{"compound": "hexagonal Zr2Fe3Al", "space_group": "P63/mmc, #194", "system": "double counting: fixed, kelvin: 600", "method": "r²SCAN+DMFT at 600 K with a fixed double counting, paramagnetic", "DMFT gap in the paramagnetic phase [eV]": 0.0}
{"compound": "cubic Sn4PoSe3", "space_group": "Pm-3m, #221", "method": "r²SCAN+rVV10", "rigidity modulus [GPa]": 30, "modulus of elasticity in tension [GPa]": 76}
{"compound": "orthorhombic Sb2SiO5", "space_group": "Cmc21, #36", "method": "HSE06", "remark": "doubtful: it relaxed to a cell whose proportions differ from the given one's by over 8%", "calculated energy band gap [eV]": 4.36}
{"compound": "tetragonal Ti5CoSb2", "space_group": "I4/mcm, #140", "method": "r2SCAN", "EFG V_zz (Co) [×10²¹ V/m²]": -0.14, "EFG asymmetry parameter η at the Co site": 0.00, "Co quadrupolar coupling magnitude [MHz]": 1.45, "highest zero-field quadrupole resonance frequency of the Co nuclei [MHz]": 0.312, "EFG V_zz (Sb) [×10²¹ V/m²]": 14.0, "EFG asymmetry parameter η at the Sb site": 0.81}
{"compound": "monoclinic LaTaO4", "space_group": "P21/c, #14", "system": "point defect Cl_O, site 4e, (x, y, z) = (0.45, 0.08, 0.79), μ limit with the lowest defect E_form", "method": "r²SCAN with HSE06 band edges", "remark": "further charges may be stable", "formation energy at the VBM for charge state +1 [eV]": -2.16}
{"compound": "trigonal Nb6C2N", "space_group": "P-3m1, #164", "method": "r2SCAN", "unscreened Drude plasma frequency ħω_p [eV]": 2.38, "lowest principal unscreened plasma frequency [eV]": 1.94, "lowest plasmon energy ħω_pl [eV]": 20.88, "solar absorptance α_s (opaque) [%]": 42, "VLT (10 nm film) [%]": 19, "spectral width of the hyperbolic regime [eV]": 0.00}
{"compound": "rhombohedral AuSiP", "space_group": "R3m, #160", "system": "p-type carriers", "method": "HSE06+SOC", "thermoelectric power at 300 K and a carrier density of 1e+18 cm⁻³ [uV/K]": 732, "thermoelectric power at 300 K and a carrier density of 1e+19 cm⁻³ [uV/K]": 534, "thermoelectric power at 300 K and a carrier density of 1e+20 cm⁻³ [uV/K]": 337, "thermoelectric power at 300 K and a carrier density of 1e+21 cm⁻³ [uV/K]": 147}
{"compound": "amorphous Si2N2O", "system": "S on O's site", "method": "HSE06", "remark": "this method failed its lab check in oxides; a learned potential made the glass; the carrier often lies away from the defect", "SD of the (+1/0) level above E_V over sites [eV]": 0.42, "SD of the (0/-1) level above E_V over sites [eV]": 0.52}